First-principles data

We ran DFT (r2SCAN) on Zr$_2$VAl$_3$ in P6$_3$/mmc and found that its modulus of elasticity in shear is 92 GPa and its Young's modulus E is 220 GPa.

When Mn$_3$Sn$_2$ in Pnma is calculated with DFT (r2SCAN), the modulus of elasticity in shear is 54 GPa and the Young's modulus E is 127 GPa.

When Ta5WMo4 in P4/mmm is calculated with DFT (r2SCAN), the modulus of elasticity in shear is 78.1 GPa, the Young's modulus E is 212 GPa, the Poisson's ratio (μ) is 0.36, the mass per unit volume is 14.7 g/cc, the bulk modulus of elasticity is 244 GPa and the elastic anisotropy index Aᵁ is 0.45.

When Mg$_3$Rh$_2$Ag in Cmmm is calculated with DFT (r2SCAN), the modulus of elasticity in shear is 58.8 GPa, the Young's modulus E is 149 GPa, the Poisson's ratio (μ) is 0.27, the mass per unit volume is 6.87 g/cc, the bulk modulus of elasticity is 108 GPa and the elastic anisotropy index Aᵁ is 0.22.